Crystal & Space group & Theory & Result \\
\hline
Sr6Rh2Ag & P-31m & SevenNet-0 (machine-learned potential) & unit cell volume (9 atoms) 361.0 Å³ \\
As1 Ca2 Hg1 N1 & P4/mmm, tetragonal & rVV10 & unit cell volume (5 atoms) 105.8 Å³ \\
Cd2ZnSSe2 & P3m1 & Stillinger-Weber (force field) & unit cell volume (Z = 2) 299.5 Å³ \\
As1 In5 P4 & Cm, monoclinic & GGA-PBEsol & unit cell volume 518.8 Å³; number of formula units Z 2; volume per atom 25.94 Å³ \\
Ba2 Ca6 La3 Sr1 & I4mm, tetragonal & MACE-MPA-0 (machine-learned potential) & unit cell volume (24 atoms) 1067 Å³ \\
B1 Os2 Sc3 & Fd$\bar{3}$m, cubic & r²SCAN & unit cell volume 1603 Å³; number of formula units Z 16 \\
Fe3 Ni2 & C2/m, monoclinic & GGA-PBE & unit cell volume 114.5 Å³; number of atoms in the cell 10 \\
Se1 Si1 & Pnma, orthorhombic & r²SCAN+rVV10 & unit cell volume (8 atoms) 176.5 Å³ \\